CaSc$_{2}$O$_{4}$ (Pnma) by fully quasi-harmonic phonons in HSE06 (with r2SCAN's k-mesh correction) → HSE06 fully quasi-harmonic mean linear CTE at 300 K 10.8 ppm/°C